Simulation summary

DFT (LDA) predicts that h-BN in P63/mmc has a unit cell volume (4 atoms) of 34.78 Å³.
vdW-DF3-opt2 predicts that NbWPtAl3 in R3m has a unit cell volume (hexagonal axes, Z = 3) of 272.1 Å³.